Computed values

1. Mg2Co3Ga in R-3m, +2% biaxial strain in the (0001) plane: MN15-L electronic density of states near the Fermi level (within about 0.2 eV) 0.435 states/eV per atom, spin polarization P close to the Fermi level -40.32 %, highest spin moment of any atom 1.860 μB
2. Ag2B2TeSe3 in C2: SevenNet-l3i5 (machine-learned potential) volume 20.6 Å3/atom
3. Pt2Mo-type MoNi2, (001) plane strained biaxially by -4.5%: DFT-PBEsol electronic density of states near the Fermi level (within about 0.2 eV) 0.642 states/eV per atom, average v_F 4.081 10⁵ m/s, E_strain 72.65 meV atom⁻¹, mean biaxial stress (tension positive) -21.67 GPa
4. AgIn2AsS2 in I-4m2, sulfur-site fluorine, Δμ at the growth limit of lowest defect ΔH_f: r²SCAN+rVV10 with HSE06 band edges E_form at the VBM (q = +1) 0.56 eV, E_form at the VBM (q = 0) 1.35 eV, E_form at the VBM (q = -1) 2.41 eV